{"compound": "YZrTiNi9", "space_group": "R3m, #160", "method": "r²SCAN+SOC", "unit cell volume (hexagonal axes) [Å³]": 468.2, "number of formula units Z": 3}
{"compound": "InAl3As2Sb2", "space_group": "Cm, #8", "method": "DFT (LDA)", "unit cell volume [Å³]": 423.5, "number of formula units Z": 2, "volume per atom [Å³]": 26.47}
{"compound": "Hf3Ni2IrH3", "space_group": "P-1", "method": "DFT-r2SCAN", "unit cell volume [Å³]": 211.9, "number of atoms in the cell": 18, "volume per atom [Å³]": 11.77}
{"compound": "Sr2Bi2O5", "space_group": "Pnma, #62", "method": "DFT (LDA)", "unit cell volume [Å³]": 638.3, "number of atoms in the cell": 36}
{"compound": "La4Ir3RhAu2", "space_group": "Cm", "method": "r²SCAN-L", "unit cell volume (20 atoms) [Å³]": 476.8}
{"compound": "YAl3(BO3)3(OH)3", "space_group": "Cc, #9", "method": "r²SCAN+rVV10", "unit cell volume (88 atoms) [Å³]": 736.6}
{"compound": "Ga4AsBi3", "space_group": "R3m, #160", "method": "DFT-PBEsol", "unit cell volume (hexagonal axes) [Å³]": 705.4, "number of atoms in the cell": 24}
{"compound": "KTlLa4O4Te3", "space_group": "I4mm", "method": "DFT-r2SCAN", "unit cell volume [Å³]": 656.8, "number of atoms in the cell": 26}